Simulation summary

Crystal, Theory, Energy given off on taking up solid S by the RPA [eV per S atom]
half-Heusler MgCuSb, the RPA on a reaction (on r²SCAN's orbitals), 2.40